Formula & Symmetry & System & Functional & Remark & Result \\
\hline
La$_{4}$Si$_{5}$Zn$_{3}$ & P$\bar{6}$m2 & - & DFT-r2SCAN & - & ρλ along the worst axis 54.0 ×10⁻¹⁶ Ω m² \\
AuBaPuTe$_{3}$ & Cmcm & - & r2SCAN+rVV10 shifted to the HSE06 gap & - & refractive index n along [100] at λ = 589 nm 2.85; real part of the refractive index for E ∥ b at 589 nm 3.14; refractive index n in the crystallographic c direction at λ = 589 nm 3.15 \\
Ag$_{2}$Ca$_{3}$Zn$_{4}$ & C2/m & - & DFT-r2SCAN & metallic, and in good metals electrons carry most of the heat & Pugh's ductility index (B/G) 2.62; longitudinal wave velocity 3.75 km/s; transverse speed of sound 1.89 km/s; Debye-averaged speed of sound 2.12 km/s; Debye temperature T$_{D}$ 224 K; glass limit of κ$_{lat}$ 0.53 W/m-K \\
Ca2Zn4In3Ga & P-4m2 & - & DFT-r2SCAN & - & R(450 nm) 55 %; R(550 nm) 61 %; R(633 nm) 59 %; R(650 nm) 59 % \\
Cl$_{8}$Na$_{2}$Sc$_{3}$ & Cm & - & DFT-r2SCAN & - & average QTAIM charge of Na 0.89 e; average QTAIM charge of Sc 1.59 e; average QTAIM charge of Cl -0.82 e \\
Ge$_{2}$ScTe$_{4}$ & R$\bar{3}$m & NM calculation & r2SCAN+rVV10 & - & ρ 5.82 g/cm^3; energy of cohesion 3.71 eV/atom; total DOS at the Fermi energy 0.304 per eV per atom \\
NaNbO2 & P63/mmc & - & DFT-r2SCAN & - & maximum phonon frequency 704 cm-1; highest zone-centre LO frequency 704 cm-1; centroid of the phonon DOS 365 cm-1; Debye temperature from the mean lattice vibrational frequency 700 K; width of the largest phonon bandgap 63 cm-1; phonon zero-point energy E$_{ZP}$ 67.8 meV atom⁻¹ \\
Cd$_{2}$FeO$_{6}$Sb & R3 & - & r2SCAN+U & - & magnetization M 0.00 μB/atom \\
CrMo$_{3}$Ti$_{2}$V$_{6}$ & Immm & - & PET-OMat-S (machine-learned potential) & - & isotropic aggregate V$_{S}$ 1.778 km/s; Debye temperature from elastic constants 247.9 K \\
magnesium monoxide & - & complex formed by a B-for-Mg substitution and a B-for-Mg substitution & PBE0 & - & (0/2+) CTL above the VBM 4.10 eV; (−/0) CTL above the VBM 6.68 eV \\
CuNb$_{5}$Ru$_{6}$ & Immm & - & DFT-r2SCAN & - & average QTAIM charge of Nb 1.21 e; average QTAIM charge of Ru -1.00 e; average QTAIM charge of Cu -0.05 e \\
Li$_{4}$O$_{6}$PdZr & C2 & - & r2SCAN + spin-orbit coupling & - & r2SCAN+SOC band gap 2.19 eV \\
CsSb2Br7 & P-1 & - & r2SCAN+rVV10 & - & 5p-projected electron count per Cs site in the occupied bands 6.0; Cs 5p-band center vs. VBM (occupied states) -6.97 eV; 5s-projected electron count per Sb site in the occupied bands 1.9; Sb 5s-band center vs. VBM (occupied states) -7.48 eV; 5p-projected electron count per Sb site in the occupied bands 2.2; 4p-projected electron count per Br site in the occupied bands 5.4 \\
RbZn4(BO3)3 & P2/c & holes & r2SCAN + spin-orbit coupling & - & Seebeck coefficient at 600 K and a carrier concentration of 1e+18 cm⁻³ 779 μV/K; Seebeck coefficient at 600 K and a carrier concentration of 1e+19 cm⁻³ 580 μV/K; Seebeck coefficient at 600 K and a carrier concentration of 1e+20 cm⁻³ 382 μV/K; Seebeck coefficient at 600 K and a carrier concentration of 1e+21 cm⁻³ 177 μV/K \\
Sc4ZrN5 & Immm & - & DFT-r2SCAN & - & 3d-projected electron count per Sc site in the occupied bands 1.5; occupied Sc 3d band center relative to the Fermi level -3.87 eV; 4d-projected electron count per Zr site in the occupied bands 2.2; occupied Zr 4d band center relative to the Fermi level -4.46 eV; 2p-projected electron count per N site in the occupied bands 4.2; occupied N 2p band center relative to the Fermi level -4.07 eV \\
Ag$_{2}$CdGeSe$_{2}$Te$_{2}$ & C2 & p-type conduction & r2SCAN + spin-orbit coupling & The undoped crystal's own electrons and holes change the coefficient by 10 μV/K or more up to 10¹⁹ per cm³ at 600 K and up to 10²⁰ at 900 K, and the second set's often at heavier doping and lower temperature too. Those values, of which some even have their sign reversed, hang on the gap, and on giving electrons and holes the same relaxation time. r2SCAN usually makes a gap too narrow. HSE06 gives these bands a gap of 0.67 eV & Seebeck coefficient at 300 K and a carrier concentration of 1e+18 cm⁻³ 441 μV/K; Seebeck coefficient at 300 K and a carrier concentration of 1e+19 cm⁻³ 268 μV/K; Seebeck coefficient at 300 K and a carrier concentration of 1e+20 cm⁻³ 134 μV/K; Seebeck coefficient at 300 K and a carrier concentration of 1e+21 cm⁻³ 63 μV/K \\
Cr$_{2}$TiW & Fm$\bar{3}$m & - & DFT-r2SCAN & - & real part of the dielectric function at 633 nm 19; ε″(633 nm) 27 \\
MnNa$_{2}$Se$_{4}$Sn & I$\bar{4}$ & - & DFT-HSE06 & doubtful: it relaxed to a cell whose proportions differ from the given one's by over 8% & hole conductivity effective mass (directional harmonic mean) 0.834 m_e; maximum site-projected spin moment 4.533 μ_B \\
CrHf$_{5}$Sb$_{2}$ & I4/mcm & - & DFT-r2SCAN & - & Cr spin moment magnitude (with SOC) 2.35 μ_B \\
Zr2TeSe3 & Cc & - & r2SCAN+rVV10 & - & overall nucleus-to-nucleus thickness of the 2D sheet 3.39 angstrom; strain ε of the layer when freed from the bulk 0.0 %; bulk interlayer spacing 6.57 angstrom; min. interlayer contact length 3.88 angstrom \\
Sc3In7 & C2/m & - & DFT-r2SCAN & - & C11 115 GPa; C12 41.1 GPa; C13 38.2 GPa; C22 113 GPa; C23 47.3 GPa; C33 126 GPa \\
Tutton salt Tl$_{2}$Mg(SO$_{4}$)$_{2}$·6H$_{2}$O & - & - & DFT-r2SCAN & - & compression modulus 27 GPa \\
Ag$_{14}$FPt$_{8}$ & P2/m & - & DFT-PBEsol & - & formation energy -0.09 eV/atom \\
K3Sc3US8 & R-3m & - & r2SCAN+rVV10 shifted to the HSE06 gap & - & long-wavelength limit of the optical refractive index n$_{∞}$ 2.20; ion-clamped dielectric constant 4.83; n at 589 nm 2.33; zero-frequency electronic birefringence Δn(0) 0.206; birefringence Δn at 589 nm 0.318; direct absorption edge (α = 1 μm⁻¹) 2.41 eV \\
C$_{3}$N$_{5}$Zr$_{8}$ & Cm & neutral C vacancy (site 3 of 3), pure-element reservoirs, 48-atom supercell & DFT (LDA) & doubtful: it includes the strain energy of another functional's geometry & energy of formation 1.28 eV \\
NaO$_{5}$PTe & P$\bar{1}$ & - & DFT-r2SCAN & - & C11 53.1 GPa; C12 21.0 GPa; C13 28.4 GPa; C22 162 GPa; C23 17.3 GPa; C33 100 GPa \\
HfSe & I4$_{1}$md & - & SCAN & - & volume per atom 19.0 Å^3/atom \\
bismuthyl nitrate & Aem2 & electrons in the conduction band & HSE06 + spin-orbit coupling & - & maximum PF/τ at 300 K 12 ×10¹⁰ W/(m K² s); maximum PF/τ at 600 K 20 ×10¹⁰ W/(m K² s); maximum PF/τ at 900 K 29 ×10¹⁰ W/(m K² s) \\
Cu$_{6}$GeSe$_{8}$W & P6$_{3}$mc & - & DFT-r2SCAN & - & average QTAIM charge of Cu 0.42 e; average QTAIM charge of Ge 0.98 e; average QTAIM charge of W 1.26 e; average QTAIM charge of Se -0.59 e \\
Br$_{4}$NpO & I4/m & - & r2SCAN+rVV10 & - & d$_{NN}$(Np–O) 2.03 angstrom; d$_{NN}$(Np–Br) 2.62 angstrom \\
Ca4VF10 & C2/m & - & r2SCAN+U & - & formation energy -3.96 eV/atom \\
Fe$_{3}$MnW$_{2}$ & P6$_{3}$/mmc & - & r2SCAN + spin-orbit coupling & - & MAE/V -18.9 MJ/m³; anisotropy energy E$_{ani}$ -2.2 meV per magnetic atom; spin magnetization μ₀M 0.33 T \\